{"compound": "trigonal WMoS3Se", "space_group": "P3m1", "method": "PET-OMAD-S+D3(BJ) (machine-learned potential)", "cell volume [Å³]": 203.3, "number of formula units Z": 2}
{"compound": "monoclinic Pb8Sn2Se6Te3S", "space_group": "Pm", "method": "SOGGA", "cell volume [Å³]": 573.6, "number of atoms in the cell": 20, "volume per atom [Å³]": 28.68}
{"compound": "monoclinic ScSeS", "space_group": "C2/m", "method": "PET-MAD-S 1.6 (machine-learned potential)", "cell volume [Å³]": 271.2, "number of atoms in the cell": 12, "volume per atom [Å³]": 22.60}
{"compound": "zinc blende InP", "method": "CHGNet 0.3.0 (machine-learned potential)", "cell volume (8 atoms) [Å³]": 211.4}